crystal  symmetry  system  method  remark  result  observed
Rh5Pt  P4/mmm  -  PET-OMAD-S (machine-learned potential)  without LO-TO splitting  ω_max(Γ) 232 cm⁻¹  -
antifluorite ORb2  -  -  PBE0  -  lattice parameter along the a axis 6.766 Å  a = 6.76 Å (anti-fluorite, 298 K)
BaN3Ni  C2/m, monoclinic  -  DFT (r2SCAN)  -  static dielectric constant κ 12  -
Sr2CuNpO6  C2/m  -  DFT (r2SCAN)  -  ΔH_f -2.8 eV/atom  -
Mn3As  Cmcm  -  DFT (r2SCAN)  -  magnetic moment per atom 0.0 μB per atom  -
Ag3S2TaTe2  C2, monoclinic  -  PET-OMat-S (machine-learned potential)  -  minimum optical phonon frequency ω_min at the Γ point (imaginary modes negative) 26.48 cm⁻¹  -
TlHPO3  P21/c  -  DFT (r2SCAN)  -  C11 33.0 GPa; C12 14.8 GPa; C13 13.4 GPa; C22 38.9 GPa; C23 19.5 GPa; C33 22.6 GPa  -
AsNaSSe  Cc, monoclinic  neutral oxygen at an interstitial site, 32-atom supercell  hybrid DFT (HSE06)  -  greatest distance moved by any host atom 0.509 Å  -
LuNbSe4  P2/c  -  DFT-PBEsol  -  ω_max(Γ) of the simulation cell 279.4 cm⁻¹  -
Al2LaPd3  Cmcm, orthorhombic  -  DFT (r2SCAN)  -  mean atoms-in-molecules (AIM) charge on La 1.62 e; mean atoms-in-molecules (AIM) charge on Pd -1.63 e; mean atoms-in-molecules (AIM) charge on Al 1.63 e  -
Hf2Mo3Si  P63/mmc, hexagonal  -  DFT (r2SCAN)  -  ΔH_f -0.4 eV/atom  -
MgZnSn  P63mc  -  DFT (r2SCAN)  -  average volume per atom 21 Å3/atom  -
Cr2AlC MAX phase  P63/mmc  -  DFT (r2SCAN)  -  average volume per atom 11 Å3/atom  -
La2O6W  C2/c, monoclinic  -  DFT (r2SCAN)  -  V_zz at the W nucleus 26.3 ×10²¹ V/m²; W quadrupolar asymmetry parameter η_Q 0.52  -
Ba2OF2  Ibam  -  DFT (r2SCAN)  -  effective hole mass along the crystallographic c axis 6.3 m₀; hole effective mass along a 22 m₀  -
C7Sc4  P21/c, monoclinic  -  DFT (r2SCAN)  -  absorptive part of the interband relative permittivity at 0.5 eV 1.0; absorptive part of the interband relative permittivity at 0.75 eV 6.0; absorptive part of the interband relative permittivity at 1 eV 5.7; absorptive part of the interband relative permittivity at 1.25 eV 7.9; absorptive part of the interband relative permittivity at 1.5 eV 10; absorptive part of the interband relative permittivity at 2 eV 16  -
B-type Er2O5Si  -  calculated at 600 K  DFT (r2SCAN)  -  median mean free path Λ of thermal energy carriers 14 nm; median group velocity v_g of the heat carriers 2.5 km s⁻¹; median relaxation time of heat-carrying phonons 5.4 ps  -
tetragonal AgAlSe2(101) on cubic PbSe(100)  -  -  r²SCAN+rVV10  -  work of separation 0.49 J/m²; shortest nearest-neighbor distance across the interface 2.45 Å; dipole-induced potential shift at the interface 1.35 eV  -
Se4TaZr  P-3m1, trigonal  -  HISS  -  N(E) within ~0.4 eV of E_F 0.285 states/eV per atom  -
MgNiZn11  P-1  neutral Zn vacancy (next to 2 Mg, 1 Ni and 9 Zn), 26-atom cell, from the pure elements  hybrid DFT (HSE06)  doubtful: it includes the strain energy of another functional's geometry  formation energy E_f 0.2 eV  -
Gd3O7Ta  Pnma, orthorhombic  -  hybrid DFT (HSE06)  -  computed electronic band gap 5.1 eV  -
zinc-blende BeTe(110)/tetragonal CuGaSe2(110) stack, lattice match 3  -  -  r²SCAN+rVV10 with HSE06 band edges  this method missed its lab check  hole barrier from BeTe into CuGaSe2 0.06 eV; electron barrier from CuGaSe2 into BeTe 1.08 eV  -
CoCu2F6  Cc, monoclinic  calculated at 300 K  r²SCAN+U  -  isochoric heat capacity per unit volume 3.00 MJ/(m³ K)  -
Ba2Br8CrRb  P2/m, monoclinic  -  hybrid DFT (HSE06)  -  computed direct band gap 3.03 eV  -
BaF5Sb  Pbcm, orthorhombic  calculated at 300 K  DFT (r2SCAN)  -  median mean free path Λ of thermal energy carriers 8.7 nm; median group velocity v_g of the heat carriers 1.7 km s⁻¹; median relaxation time of heat-carrying phonons 4.6 ps  -
Y16Mo15O48Se  P-1  -  r²SCAN+U  -  average volume per atom 12 Å3/atom  -
BaO3Zr  Imma, orthorhombic  -  DFT (r2SCAN)  -  electron Fröhlich coupling constant 2.27; E_b (electron polaron) 162 meV; effective mass of the electron polaron 0.89 m₀; hole Fröhlich coupling constant 4.06; hole polaron binding energy 299 meV; polaron effective mass m_p* (holes) 5.5 m₀  -
ORb2Se2Si  C2/m, monoclinic  -  r²SCAN+rVV10  -  mean atoms-in-molecules (AIM) charge on Rb 0.82 e; mean atoms-in-molecules (AIM) charge on Si 2.81 e; mean atoms-in-molecules (AIM) charge on O -1.69 e; mean atoms-in-molecules (AIM) charge on Se -1.38 e  -
CuS3Sb  R-3, rhombohedral  calculated at 600 K  r²SCAN+rVV10  -  median group velocity of heat-carrying phonons along the direction of lowest thermal conductivity 1.6 km s⁻¹; median heat-carrier lifetime in the least thermally conductive direction 24 ps  -
Ga2GeTe  I-42d, tetragonal  (110) facet  r²SCAN+rVV10  -  surface ionization potential 4.8 eV  -
BiTa3(PO4)6  R3  -  DFT (r2SCAN)  -  wavenumber ν̃ of the most intense IR line 911 cm⁻¹; maximum IR mode intensity 8637 km/mol; total IR intensity 47801 km/mol; highest polar longitudinal optical phonon frequency 1260 cm⁻¹  -
Mg3Ta6O11  P-3m1  -  DFT (r2SCAN)  -  highest polar longitudinal optical phonon frequency 726 cm⁻¹  -